DFT results

DFT (r2SCAN) gives monoclinic F7GeY [P21/c] a rms displacement along one axis at 0 K (Y) of 0.035 Å, a rms displacement along one axis at 0 K (Ge) of 0.034 Å and a rms displacement along one axis at 0 K (F) of 0.062 Å.

DFT (r2SCAN) predicts that alpha-P2W (+3% (100) biaxial strain, out-of-plane dimension fixed) has a lowest optical phonon at the zone centre (negative if imaginary) of 119.1 cm⁻¹.

DFT (r2SCAN) predicts that K2IBr3 [C2/m] has a computed band gap of 2.2 eV.

DFT (PBEsol) predicts that Pr2Zn4AsSe3S2 [R3m] has a shear modulus of 32 GPa and a Young's modulus of 83 GPa.

r²SCAN and HSE06 predicts that triclinic CuO3Se [P-1] has a strongest infrared line of 752 cm-1, a strongest infrared line's intensity of 243 km/mol, a total infrared intensity of 2271 km/mol and a highest polar longitudinal frequency of 843 cm-1.

DFT (r2SCAN) predicts that orthorhombic BaPdS2 [Cmcm] has a lattice thermal conductivity along a at 300 K by the Boltzmann equation in r2SCAN of 1.26 W/(m K), a lattice thermal conductivity along b at 300 K by the Boltzmann equation in r2SCAN of 1.29 W/(m K), a lattice thermal conductivity along c at 300 K by the Boltzmann equation in r2SCAN of 2.32 W/(m K), a free path beyond which half of the heat is carried at 300 K by the Boltzmann equation in r2SCAN of 5.6 nm, a mean lattice thermal conductivity with one isotope of each element at 300 K by the Boltzmann equation in r2SCAN of 1.64 W/(m K) and a share of the heat-carrying phonons' scattering that is by four-phonon collisions at 300 K by the Boltzmann equation in r2SCAN of 21.2 %.

TM gives B2 RuSi a volume of 12 Å³/atom.

r²SCAN+D3(BJ) gives orthorhombic B3GaN4 [Imm2] a computed band gap of 1.9 eV.

HSE06+SOC gives electron carriers in triclinic B6Ba3O16Si2 [P-1] a Seebeck coefficient at 900 K (doping 1e+18 per cm³) of -578 μV/K, a Seebeck coefficient at 900 K (doping 1e+19 per cm³) of -381 μV/K, a Seebeck coefficient at 900 K (doping 1e+20 per cm³) of -196 μV/K and a Seebeck coefficient at 900 K (doping 1e+21 per cm³) of -72 μV/K.

r²SCAN+rVV10 gives triclinic C14H15NO2S [P-1] an elastic constant (C11) of 19.9 GPa, an elastic constant (C12) of 9.9 GPa, an elastic constant (C13) of 9.7 GPa, an elastic constant (C22) of 22.8 GPa, an elastic constant (C23) of 7.4 GPa and an elastic constant (C33) of 16.7 GPa.

DFT (r2SCAN) gives tetragonal F10PuRb4 [P4/m] an electron density of states mass of 8.9 m_e, an effective density of conduction states at 300 K of 6.7e+20 per cm³, a distance to the next conduction band of its spin of 0.00 eV, a distance to the conduction bottom of the other spin of 1.48 eV, a hole density of states mass of 24 m_e and an effective density of valence states at 300 K of 3e+21 per cm³.

DFT (r2SCAN) predicts that tetragonal HfMn4Ta3 [P4/mmm] has a plasma frequency of 4.53 eV, a rms Fermi velocity of 4.30 ×10⁵ m/s, a resistivity times mean free path of 13.3 ×10⁻¹⁶ Ω m², a lowest plasma frequency of 4.09 eV, a highest plasma frequency of 4.74 eV and a resistivity times mean free path along best axis of 12.3 ×10⁻¹⁶ Ω m².

DFT (r2SCAN) gives hexagonal AgAsY [P63/mmc] a lowest optical phonon at the zone centre (negative if imaginary) of 58.19 cm⁻¹.

DFT (r2SCAN) predicts that tetragonal Ca8P5Se [I-4] has an elastic constant (C16) of -1.1 GPa.

r²SCAN+rVV10 gives trigonal Br8CsTl3 [P-3m1] a nearest neighbours (Tl–Br) of 2.56 Å and a nearest neighbours (Cs–Br) of 3.65 Å.

DFT (r2SCAN) gives monoclinic P2S6Zn [C2/c] (T = 300 K) a lattice thermal conductivity of 2.7 W/(m K), an isotopically pure lattice thermal conductivity of 2.7 W/(m K), a lattice thermal conductivity in 100 nm grains of 1.7 W/(m K), a lattice thermal diffusivity of 1.7 mm²/s, an isochoric heat capacity of 1.59 MJ/(m³ K) and a heat capacity weighted anharmonic linewidth percent of frequency of 2.3.

DFT (r2SCAN) predicts that hexagonal Bi2IrSc6 [P-62m] has a site moments (Ir) of 0.12 μB.

DFT (r2SCAN) predicts that HfZrTi [P-6m2] has a states at Fermi level with spin-orbit coupling of 0.84 per eV per atom and a cohesive energy with spin-orbit coupling of 5.40 eV/atom.

r²SCAN+SOC gives rhombohedral Sc2Te3 [R-3] (remark: The undoped crystal's own electrons and holes change the coefficient by 10 μV/K or more up to 10¹⁸ per cm³ at 300 K, up to 10¹⁹ at 600 K and up to 10²⁰ at 900 K, and the second set's often at heavier doping and lower temperature too. Those values hang on the gap, and on giving electrons and holes the same relaxation time. r2SCAN usually makes a gap too narrow. HSE06 gives these bands a gap of 0.56 eV) a undoped Seebeck coefficient (300 K) of 188 μV/K, a undoped Seebeck coefficient (600 K) of 118 μV/K and a undoped Seebeck coefficient (900 K) of 101 μV/K.

DFT (r2SCAN) predicts that tetragonal Al2CuLaPt [P4/nmm] has a nearest neighbours (Cu–Al) of 2.49 Å, a nearest neighbours (Pt–Al) of 2.51 Å and a nearest neighbours (La–Cu) of 3.28 Å.

DFT (r2SCAN) predicts that orthorhombic S4Zr3 [Cmmm] has a width of hyperbolic range of 0.00 eV and a mean interband ε2 from 800 to 2500 nm of 20.

hybrid DFT (HSE06) predicts that tellurantimony (Sb2Te3) has a computed least direct gap of 0.26 eV.

DFT (r2SCAN) gives monoclinic Cu2LaSn2 [C2/m] an electrons per atom (filled shells, Sn 5s) of 1.4, a band centre from the Fermi level (filled shells, Sn 5s) of -7.60 eV, an electrons per atom (filled shells, Sn 5p) of 3.0 and a band centre from the Fermi level (filled shells, Sn 5p) of -2.79 eV.

DFT (r2SCAN) gives tetragonal BaLa2N6Ta2 [I4/mmm] a volume of 16 Å³/atom.